DFT results

Al5O7(OH) (space group P63mc) by r²SCAN -> hull distance 6 meV per atom, energy of cohesion 6.14 eV/atom, theoretical density 3.71 g/cm³; vs experimental value: density = 3720 kg/m³ (tohdite, 298 K)
hexagonal Hf₅Ga₃ (space group No. 193) by r²SCAN -> avg. Bader vol. (Hf) 17.3 Å^3, avg. Bader vol. (Ga) 23.2 Å^3
rhombohedral Al₇Se₁₀ (space group No. 155) by r2SCAN+rVV10 -> electron population outside the atomic regions per formula unit 0.39
Li3TeS3Br (space group R3m) by r²SCAN -> E_f -1.0 eV/atom
tetragonal FeCoPt(100) (space group No. 107), 4.0 Å thick by MS0 -> net spin moment 1.9 μB per atom
cubic Lu₆Cu₂₃ (space group No. 225) by r²SCAN -> E_f -0.2 eV/atom
YNiCu2 (space group R3m) by r²SCAN -> avg. Bader vol. (Y) 16.0 Å^3, avg. Bader vol. (Ni) 16.9 Å^3, avg. Bader vol. (Cu) 16.2 Å^3
Li2BaSiTe4 (space group I-42m) by Boltzmann equation in r2SCAN -> wave-like tunneling fraction of the lattice thermal conductivity at 300 K from the Boltzmann transport equation with r2SCAN 3.71 %, highest-to-lowest directional ratio of lattice thermal conductivity κl at 300 K obtained by solving the BTE with r2SCAN force constants 1.31, lowest directional κL at 300 K (r2SCAN, phonon BTE) 1.62 W m⁻¹ K⁻¹, mean fractional phonon linewidth at T = 300 K from r²SCAN Boltzmann transport calculations 2.49 %, average κL (r2SCAN, 300 K) 1.95 W m⁻¹ K⁻¹